First-principles data

KCu4Sb2 [R-3m]
functional: r2SCAN meta-GGA
free-carrier plasma energy without interband screening: 4.24 eV
lowest principal unscreened plasma frequency: 0.31 eV
ħω of the lowest plasmon: 1.42 eV
width of the transparent region above the plasmon frequency: 0.00 eV
solar energy absorption of an opaque layer: 54 %
visible light transmittance of a 10 nm film: 35 %